Sn3AlCu12 (P-6m2) by r²SCAN => unit cell volume (16 atoms) 217.3 Å³
face-centered cubic aluminum by PBEsol => unit cell volume (4 atoms) 64.62 Å³
Zr2Lu2O7 pyrochlore by SevenNet-l3i5 (machine-learned potential) => unit cell volume 1145 Å³, number of atoms in the cell 88, volume per atom 13.01 Å³
lithium cuprate (Immm) by r²SCAN => conventional cell volume (10 atoms) 97.60 Å³
copper tungstate (P2_1/c) by r²SCAN (remark: not the ground state) => unit cell volume 131.6 Å³, number of formula units Z 2
WHfO4 (P4/mmm) by PBE => unit cell volume 62.88 Å³, number of atoms in the cell 6, volume per atom 10.48 Å³
HZO (I4_1/a) by SevenNet-l3i5+D3(BJ) (machine-learned potential) => unit cell volume (24 atoms) 270.5 Å³
santarosaite (copper metaborate) by r2SCAN+U => volume of the conventional unit cell (84 atoms) 743.4 Å³
BaSrO2 (P4/mmm) by r²SCAN => conventional cell volume 77.52 Å³, number of formula units Z 1
SnSrF6 (R-3) by PBEsol => unit cell volume (hexagonal axes, 24 atoms) 501.0 Å³, volume per atom 20.88 Å³
Pb5SeTe4 (R-3m) by MACE-MPA-0 (machine-learned potential) => cell volume (hexagonal axes) 1030 Å³, number of atoms in the cell 30
Al5InP5Sb (Cm) by PBEsol => unit cell volume (24 atoms) 540.7 Å³
Ga3ZnHf2 (R-3m) by rev-vdW-DF2 => unit-cell volume (hexagonal axes) 296.2 Å³, number of formula units Z 3
Os2VScB2 (P-62m) by r²SCAN => unit cell volume 209.3 Å³, number of atoms in the cell 18
BiSr2I (P4/mmm) by WC => unit cell volume 150.2 Å³, number of atoms in the cell 4
W9PoO30 (P-1) by r2SCAN+U => cell volume 1066 Å³, number of atoms in the cell 80